First-principles data

formula  space group  functional  result
Pnma Ni2Si(001) deposited on C2/c SnNb2O6(100)  -  r²SCAN+rVV10  d_min (film–substrate) 2.23 Å; interface dipole potential 0.724 eV
NiS6F2  C2/m  optB88-vdW  E_form -0.7 eV atom⁻¹